Within DFT-r2SCAN, BaCaGa2Al2 [P-3m1] is found to have a bare conduction-electron plasma energy Ep of 2.93 eV, a minimum Drude plasma frequency over polarization directions of 2.20 eV, a lowest bulk plasmon energy of 11.20 eV, a localised surface plasmon Q factor (−ε1/ε2) for 633 nm light of 0.13, a solar absorptance of an opaque sample of 51 % and a visible light transmittance of a 10 nm film of 43 %.
CrCu3STe3 [R3m] was studied in DFT-r2SCAN, where its shear modulus of elasticity equals 17.2 GPa, its Young's modulus equals 44.1 GPa, its Poisson's ratio σ equals 0.29, its mass per unit volume equals 5.66 g cm⁻³, its bulk modulus (K) equals 34.0 GPa and its A^U equals 0.14.